Q: What does GGA-PBEsol give for Zr4CN2 (I4/mmm) (remark: doubtful)?
A: The volume of the unit cell is 193.1 Å³ and the number of atoms in the cell is 14.

Q: What does GGA-PBE give for fcc Fe (Fm-3m) (remark: not the ground state)?
A: The volume of the unit cell is 42.74 Å³ and the number of atoms in the cell is 4.

Task: estimate the GGA-PBEsol result for NbZrBa2O6 (P4/mmm).
Answer: volume of the unit cell (10 atoms) 140.7 Å³ and volume per atom 14.06 Å³

Task: estimate the MACE-MPA-0 (machine-learned potential) result for Rb5Cl3Br2 (Immm).
Answer: volume of the unit cell (20 atoms) 783.9 Å³

Task: estimate the GGA-PBEsol result for Sn2AgPdLa (P4/nmm).
Answer: volume of the unit cell (Z = 2) 228.5 Å³

Q: What does GGA-PBEsol give for B2 AlPt?
A: The volume of the unit cell (2 atoms) is 28.68 Å³ and the volume per atom is 14.34 Å³.

Q: What does r²SCAN give for VCr3Al2 (P-3m1)?
A: The volume of the unit cell (Z = 1) is 83.82 Å³.

Q: What does GGA-PBEsol give for Tc7Pa4Ge6 (Im-3m)?
A: The volume of the unit cell is 576.0 Å³ and the number of atoms in the cell is 34.

Q: What does SevenNet-l3i5 (machine-learned potential) give for Sr3PbS4 (P4/mmm)?
A: The volume of the unit cell (8 atoms) is 221.9 Å³ and the volume per atom is 27.74 Å³.

Task: estimate the SCAN result for Cr23C6 (Fm-3m).
Answer: volume of the unit cell (Z = 4) 1189 Å³ and volume per atom 10.25 Å³

Q: What does HSE give for MnCdSi (P4/nmm) (remark: not the ground state)?
A: The volume of the unit cell (6 atoms) is 111.7 Å³.

Task: estimate the r²SCAN result for Co3MnSi4 (R3).
Answer: volume of the unit cell (hexagonal axes) 259.2 Å³ and number of formula units Z 3

Task: estimate the r²SCAN result for ordered Na0.5Li1.5BeS2 (Cm).
Answer: volume of the unit cell 315.1 Å³ and number of atoms in the cell 20

Q: What does PET-OMAD-S (machine-learned potential) give for Ta5Pt (C2/m)?
A: The volume of the unit cell (12 atoms) is 206.0 Å³.

Q: What does GGA-PBEsol give for Al2CuSc3 (P4/mmm)?
A: The volume of the unit cell (6 atoms) is 108.9 Å³.

Q: What does GGA-PBEsol give for NbH (niobium monohydride) (I4/mmm)?
A: The volume of the unit cell (Z = 2) is 39.14 Å³.

Q: What does PET-OMat-S+D3(BJ) (machine-learned potential) give for AlCoTaLi (F-43m)?
A: The volume of the unit cell is 202.6 Å³ and the number of atoms in the cell is 16.

Q: What does r²SCAN give for MgBa3Te4 (P2/m)?
A: The volume of the unit cell (Z = 2) is 673.0 Å³ and the volume per atom is 42.06 Å³.

Q: What does OFR2 give for CuIrZr (Cmcm)?
A: The volume of the unit cell (12 atoms) is 193.7 Å³.

Q: What does GGA-PBE give for ordered Ba0.5Ca0.5HfO3 (P4/mmm)?
A: The volume of the unit cell (10 atoms) is 142.6 Å³.

Task: estimate the PET-OMAD-S+D3(BJ) (machine-learned potential) result for BiKSSe (Cm).
Answer: volume of the unit cell (Z = 8) 858.4 Å³

Q: What does r²SCAN give for SnHgCu2S2Se2 (P1)?
A: The volume of the unit cell is 367.3 Å³ and the number of atoms in the cell is 16.

Q: What does r²SCAN+rVV10 give for FeCo5Ga2 (I4/mmm)?
A: The volume of the unit cell (Z = 2) is 183.2 Å³ and the volume per atom is 11.45 Å³.

Task: estimate the r²SCAN+rVV10 result for TiCr2Te6 (C2/m).
Answer: volume of the unit cell (Z = 2) 488.5 Å³

Task: estimate the r²SCAN result for La7As2Se6 (Fm-3m).
Answer: volume of the unit cell (60 atoms) 1840 Å³ and volume per atom 30.66 Å³

Q: What does r²SCAN give for TlGaCl4 (Pnma)?
A: The volume of the unit cell (24 atoms) is 719.0 Å³ and the volume per atom is 29.96 Å³.

Q: What does BEEF-vdW give for hexagonal FeGe (P6/mmm)?
A: The volume of the unit cell is 87.27 Å³ and the number of atoms in the cell is 6.

Q: What does PET-MAD-S 1.6 (machine-learned potential) give for K2NaInF6 (Fm-3m)?
A: The volume of the unit cell is 620.9 Å³ and the number of formula units Z is 4.

Task: estimate the HSE result for AlTaB (Cmcm).
Answer: volume of the unit cell (Z = 4) 149.2 Å³

Task: estimate the GGA-PBEsol result for Al4In4Sc3YN12 (P3m1).
Answer: volume of the unit cell 263.1 Å³, number of atoms in the cell 24 and volume per atom 10.96 Å³

Q: What does GGA-PBEsol give for Hf2CSi (Pmn21)?
A: The volume of the unit cell (Z = 2) is 123.4 Å³.

Q: What does BEEF-vdW give for Cd2Co5Fe (I4/mmm)?
A: The volume of the unit cell (Z = 2) is 216.9 Å³ and the volume per atom is 13.56 Å³.